NiSnP (F-43m)
functional: SOGGA11
conventional cell volume: 218.2 Å³
number of formula units Z: 4

KCu2PS4 (Pmn21)
functional: r²SCAN
conventional cell volume (16 atoms): 373.6 Å³
volume per atom: 23.35 Å³

AlNbO$_{4}$ (aluminum orthoniobate) (Cmmm)
functional: MACE-MPA-0+D3(BJ) (machine-learned potential)
conventional cell volume: 126.1 Å³
number of formula units Z: 2

CuRu$_{2}$ (P$\bar{3}$m1)
functional: r2SCAN+rVV10
conventional cell volume: 39.30 Å³
number of formula units Z: 1
volume per atom: 13.10 Å³

HgCd$_{3}$Se$_{4}$ (Pm$\bar{3}$m)
functional: r²SCAN
conventional cell volume (8 atoms): 185.1 Å³

Li2GaScO4 (I-4)
functional: MACE-MPA-0 (machine-learned potential)
conventional cell volume (Z = 2): 192.1 Å³

In4GaAs4Sb (R3m)
functional: SevenNet-l3i5 (machine-learned potential)
conventional cell volume (hexagonal axes): 894.7 Å³
number of atoms in the cell: 30

Ga$_{2}$AsSb (P3m1)
functional: SevenNet-l3i5 (machine-learned potential)
conventional cell volume: 106.7 Å³
number of atoms in the cell: 4
volume per atom: 26.67 Å³

Sc$_{2}$MnO$_{4}$ (Fd$\bar{3}$m)
functional: r2SCAN+U
conventional cell volume: 691.0 Å³
number of formula units Z: 8

AlYN$_{2}$ (R3m)
functional: LAK
conventional cell volume (hexagonal axes): 173.7 Å³
number of formula units Z: 3

CaAc2O4 (I4/mmm)
functional: HSE06
conventional cell volume (14 atoms): 236.8 Å³

Na2ZrMoO6 (R3)
functional: MACE-MPA-0 (machine-learned potential)
conventional cell volume (hexagonal axes, Z = 3): 381.4 Å³
volume per atom: 12.71 Å³